First-principles data

| formula | space group | theory | result |
|---|---|---|---|
| La2Au4GaGe3 | P-4m2, tetragonal | r2SCAN | principal component of the electric field gradient at the lanthanum site 4.24 ×10²¹ V/m²; La-site field-gradient asymmetry parameter 0.67; magnitude of CQ(La) 21.1 MHz; max. NQR freq. (La) 4.31 MHz; principal component of the electric field gradient at the gallium site -6.43 ×10²¹ V/m²; Ga-site field-gradient asymmetry parameter 0.00 |
| ScW2Mo3 | P4/mmm, tetragonal | r2SCAN | principal component of the electric field gradient at the scandium site -0.13 ×10²¹ V/m²; Sc-site field-gradient asymmetry parameter 0.00; magnitude of CQ(Sc) 0.708 MHz; max. NQR freq. (Sc) 0.152 MHz; principal component of the electric field gradient at the tungsten site -2.26 ×10²¹ V/m²; W-site field-gradient asymmetry parameter 0.00 |
| Pb3Zn3WO6(PO4)2 | P321, trigonal | r2SCAN | principal component of the electric field gradient at the tungsten site -0.56 ×10²¹ V/m²; W-site field-gradient asymmetry parameter 0.00; principal component of the electric field gradient at the phosphorus site -1.86 ×10²¹ V/m²; P-site field-gradient asymmetry parameter 0.00 |
| NiV5(PO4)6 | P1, triclinic | r2SCAN+U | principal component of the electric field gradient at the nickel site 0.93 ×10²¹ V/m²; Ni-site field-gradient asymmetry parameter 0.97; magnitude of CQ(Ni) 3.66 MHz; max. NQR freq. (Ni) 2.10 MHz |
| LiAcSbH | P3m1, trigonal | r2SCAN | principal component of the electric field gradient at the antimony site 1.12 ×10²¹ V/m²; Sb-site field-gradient asymmetry parameter 0.00; magnitude of CQ(Sb) 14.6 MHz; max. NQR freq. (Sb) 4.39 MHz; principal component of the electric field gradient at the hydrogen site -0.083 ×10²¹ V/m²; H-site field-gradient asymmetry parameter 0.00 |
| Ti6Rh2N | P21/c, monoclinic | r2SCAN | principal component of the electric field gradient at the rhodium site 3.99 ×10²¹ V/m²; Rh-site field-gradient asymmetry parameter 0.34; principal component of the electric field gradient at the nitrogen site -0.20 ×10²¹ V/m²; N-site field-gradient asymmetry parameter 0.62; magnitude of CQ(N) 0.099 MHz; max. NQR freq. (N) 0.089 MHz |
| Ti2Pd4Zn3 | C2/m, monoclinic | r2SCAN | principal component of the electric field gradient at the titanium site 2.26 ×10²¹ V/m²; Ti-site field-gradient asymmetry parameter 0.27; magnitude of CQ(Ti) 13.5 MHz; max. NQR freq. (Ti) 2.87 MHz |
| CaZnMn3Si5O15 | P-1, triclinic | r2SCAN+U | principal component of the electric field gradient at the calcium site -3.01 ×10²¹ V/m²; Ca-site field-gradient asymmetry parameter 0.58; magnitude of CQ(Ca) 2.97 MHz; max. NQR freq. (Ca) 0.613 MHz; principal component of the electric field gradient at the zinc site 9.12 ×10²¹ V/m²; Zn-site field-gradient asymmetry parameter 0.49 |
| Sr6Cr2RuO12 | P-1, triclinic | r2SCAN+U | principal component of the electric field gradient at the chromium site -3.42 ×10²¹ V/m²; Cr-site field-gradient asymmetry parameter 0.48; magnitude of CQ(Cr) 12.4 MHz; max. NQR freq. (Cr) 6.43 MHz; principal component of the electric field gradient at the ruthenium site -1.22 ×10²¹ V/m²; Ru-site field-gradient asymmetry parameter 0.68 |
| La3Mg3Ir2In | P-62m, hexagonal | r2SCAN | principal component of the electric field gradient at the lanthanum site -9.06 ×10²¹ V/m²; magnitude of CQ(La) 45.1 MHz; max. NQR freq. (La) 9.65 MHz; principal component of the electric field gradient at the magnesium site -0.35 ×10²¹ V/m²; Mg-site field-gradient asymmetry parameter 0.50 |
| BaAg2Ga2 | I4/mmm, tetragonal | r2SCAN | principal component of the electric field gradient at the gallium site -0.88 ×10²¹ V/m²; Ga-site field-gradient asymmetry parameter 0.00; magnitude of CQ(Ga) 3.66 MHz; max. NQR freq. (Ga) 1.83 MHz |
| Nb4Mo2Sn3C3 | C2/c | r2SCAN | principal component of the electric field gradient at the molybdenum site -3.01 ×10²¹ V/m²; Mo-site field-gradient asymmetry parameter 0.15; magnitude of CQ(Mo) 1.60 MHz; max. NQR freq. (Mo) 0.478 MHz |
| V2WMo3 | Cmmm, orthorhombic | r2SCAN | principal component of the electric field gradient at the vanadium site 0.24 ×10²¹ V/m²; V-site field-gradient asymmetry parameter 0.44; magnitude of CQ(V) 0.306 MHz; max. NQR freq. (V) 0.064 MHz; principal component of the electric field gradient at the tungsten site -1.29 ×10²¹ V/m²; W-site field-gradient asymmetry parameter 0.68 |
| TaNiP2 | Pnma, orthorhombic | r2SCAN | principal component of the electric field gradient at the tantalum site -4.69 ×10²¹ V/m²; Ta-site field-gradient asymmetry parameter 0.89; magnitude of CQ(Ta) 359 MHz; max. NQR freq. (Ta) 70.5 MHz; principal component of the electric field gradient at the nickel site -2.67 ×10²¹ V/m²; Ni-site field-gradient asymmetry parameter 0.45 |
| Ba5GeSi2 | I4/mcm, tetragonal | r2SCAN | principal component of the electric field gradient at the germanium site 1.55 ×10²¹ V/m²; Ge-site field-gradient asymmetry parameter 0.00; magnitude of CQ(Ge) 7.37 MHz; max. NQR freq. (Ge) 1.23 MHz; principal component of the electric field gradient at the silicon site 2.00 ×10²¹ V/m²; Si-site field-gradient asymmetry parameter 0.05 |
| YSc2Au4In | R-3m, rhombohedral | r2SCAN | principal component of the electric field gradient at the yttrium site -5.65 ×10²¹ V/m²; Y-site field-gradient asymmetry parameter 0.00; principal component of the electric field gradient at the scandium site 3.56 ×10²¹ V/m²; Sc-site field-gradient asymmetry parameter 0.00; magnitude of CQ(Sc) 18.9 MHz; max. NQR freq. (Sc) 4.05 MHz |
| TaRh2Ir8 | C2/m | r2SCAN | principal component of the electric field gradient at the tantalum site -2.92 ×10²¹ V/m²; magnitude of CQ(Ta) 224 MHz; max. NQR freq. (Ta) 48.0 MHz; principal component of the electric field gradient at the rhodium site -0.84 ×10²¹ V/m² |
| V2RhGa | I4/mmm | r2SCAN | principal component of the electric field gradient at the rhodium site 2.47 ×10²¹ V/m²; Rh-site field-gradient asymmetry parameter 0.00; principal component of the electric field gradient at the gallium site 1.35 ×10²¹ V/m²; Ga-site field-gradient asymmetry parameter 0.00; magnitude of CQ(Ga) 5.60 MHz; max. NQR freq. (Ga) 2.80 MHz |
| TiRu4Sn3 | I4/mmm, tetragonal | r2SCAN | principal component of the electric field gradient at the titanium site -0.06 ×10²¹ V/m²; Ti-site field-gradient asymmetry parameter 0.00; magnitude of CQ(Ti) 0.334 MHz; max. NQR freq. (Ti) 0.072 MHz; principal component of the electric field gradient at the ruthenium site 0.95 ×10²¹ V/m²; Ru-site field-gradient asymmetry parameter 0.23 |
| La8PtAg2 | C2/m, monoclinic | r2SCAN | principal component of the electric field gradient at the silver site 9.43 ×10²¹ V/m²; Ag-site field-gradient asymmetry parameter 0.43 |
| Ti2VAg | P4/mmm, tetragonal | r2SCAN | principal component of the electric field gradient at the titanium site 0.61 ×10²¹ V/m²; Ti-site field-gradient asymmetry parameter 0.00; magnitude of CQ(Ti) 3.66 MHz; max. NQR freq. (Ti) 0.784 MHz; principal component of the electric field gradient at the vanadium site 5.45 ×10²¹ V/m²; V-site field-gradient asymmetry parameter 0.00 |
| Ti2AgC | R-3m | r2SCAN | principal component of the electric field gradient at the carbon site 0.18 ×10²¹ V/m²; C-site field-gradient asymmetry parameter 0.00 |
| Na2MnP5O15 | P21/m, monoclinic | r2SCAN+U | principal component of the electric field gradient at the sodium site 1.17 ×10²¹ V/m²; Na-site field-gradient asymmetry parameter 0.49; magnitude of CQ(Na) 2.93 MHz; max. NQR freq. (Na) 1.52 MHz; principal component of the electric field gradient at the manganese site -3.91 ×10²¹ V/m²; Mn-site field-gradient asymmetry parameter 0.23 |
| Y4GaTe3 | P2/c, monoclinic | r2SCAN+rVV10 | principal component of the electric field gradient at the gallium site 0.66 ×10²¹ V/m²; Ga-site field-gradient asymmetry parameter 0.48; magnitude of CQ(Ga) 2.74 MHz; max. NQR freq. (Ga) 1.42 MHz |